InSe2 in Cmcm, No. 63 by r²SCAN → EFG Vzz (In) 0.54 ×10²¹ V/m², electric field gradient asymmetry η at the indium nucleus 0.84, size of the In NMR quadrupolar coupling CQ 10.1 MHz, highest In NQR frequency 1.58 MHz
PuHI2 in R3m, No. 160 by r2SCAN+rVV10 → EFG Vzz (H) -0.39 ×10²¹ V/m², electric field gradient asymmetry η at the hydrogen nucleus 0.01, size of the H NMR quadrupolar coupling CQ 0.027 MHz, highest H NQR frequency 0.020 MHz
VSn2CsBr8 in P-1, No. 2 by r2SCAN+U+rVV10 → EFG Vzz (Cs) 3.93 ×10²¹ V/m², electric field gradient asymmetry η at the cesium nucleus 0.95, size of the Cs NMR quadrupolar coupling CQ 0.326 MHz, highest Cs NQR frequency 0.063 MHz, EFG Vzz (Sn) -6.94 ×10²¹ V/m², electric field gradient asymmetry η at the tin nucleus 0.17
iron chromium sulfide (FeCr2S4) in C2/m, No. 12 by r²SCAN → EFG Vzz (Fe) -2.23 ×10²¹ V/m², electric field gradient asymmetry η at the iron nucleus 0.54, EFG Vzz (Cr) -0.85 ×10²¹ V/m², electric field gradient asymmetry η at the chromium nucleus 0.26, size of the Cr NMR quadrupolar coupling CQ 3.08 MHz, highest Cr NQR frequency 1.56 MHz